Calculated properties

## V₂NiIn₅ (P4/mbm)
r²SCAN results
total magnetic moment: 0.00 μB/formula unit

## GdGaAl₂O₆ (R3)
GGA-PBE results
remark: another spin order may be lower
total magnetic moment: 7.0 μB/formula unit

## Li₄BaSb₂ (P6₃/mmc)
r²SCAN results
total magnetic moment: 0.00 μB/formula unit

## Mg₃TiZn₈ (P3m1)
r²SCAN results
total magnetic moment: 0.00 μB/formula unit